DFT results

Compound & Symmetry & Case & Method & Remark & Result & lab value \\
\hline
C7H5KOS & C2/c & electrons & HSE06 + spin-orbit coupling & - & S at carrier concentration 1e+18 cm⁻³ and T = 300 K -558 μV/K; S at carrier concentration 1e+19 cm⁻³ and T = 300 K -360 μV/K; S at carrier concentration 1e+20 cm⁻³ and T = 300 K -170 μV/K; S at carrier concentration 1e+21 cm⁻³ and T = 300 K -57 μV/K & - \\
NaPVO$_4$ & I$\bar{4}$, #82 & on the lattice of NaBVO4 & PBEsol+DMFT & - & largest screened d-shell local moment in the paramagnetic phase 2.898 Bohr magnetons; largest equal-time local magnetic moment of any d shell 2.960 Bohr magnetons & - \\
burnt lime & P6$_3$/mmc, #194 & - & r²SCAN shifted to the HSE06 gap & - & ordinary index n$_o$ at 589 nm (E ⊥ c) 1.85; index of refraction along c at a wavelength of 589 nm 1.86 & CaO (lime, cubic, Fm-3m): refractive index 1.837 (at 589 nm) \\
Heusler Co2MnGa & Fm-3m & dilute Nb solute & DFT-r2SCAN & it replaces Mn; with a chemical potential of -0.34 eV for the replaced atom & impurity solution energy relative to its pure element -0.90 eV & - \\
KCrP2Se3S4 & C2 & - & r²SCAN+rVV10 & - & effective mass of electrons along the crystallographic b axis 1.4 m_e; electron mass 5° off the [10$\bar{1}$] direction 13 m_e; electron mass 23° off the [101] direction 16 m_e & - \\
GaNbO4 & C2/m & Fe on Nb's site & r²SCAN with HSE06 band edges & - & zero-phonon transition energy for hole capture by the q = -2 defect 2.64 eV; relaxation energy E$_{rel}$ (hole capture, initial charge -2) 0.86 eV; average vibrational quantum for hole capture by a center of charge -2 71 meV; lower-bound Huang-Rhys factor for capture of a hole by the defect with charge -2 12.2; crossing-point barrier for nonradiative multiphonon hole capture by the center in charge state -2 0.91 eV; luminescence peak if a centre of charge -2 captures a hole radiatively 1.78 eV & - \\
SrCu(SO4)2 & P-1 & - & DFT-r2SCAN & - & rms displacement of Sr along the a axis at 298 K 0.100 Å; root mean square displacement (RMSD) of Sr along the crystallographic b axis at 298 K 0.111 Å; 298 K rms displacement ⟨u_c²⟩^(1/2) of strontium atoms 0.127 Å; rms displacement of Cu along the a axis at 298 K 0.082 Å; root mean square displacement (RMSD) of Cu along the crystallographic b axis at 298 K 0.094 Å; 298 K rms displacement ⟨u_c²⟩^(1/2) of copper atoms 0.096 Å & - \\
HfTa2Al2 & P4/mbm & (101) surface, 10.8 Å film & r²SCAN+SOC & - & density of states N(E) averaged over approximately E$_F$ ± 0.2 eV 0.634 states/eV per atom & - \\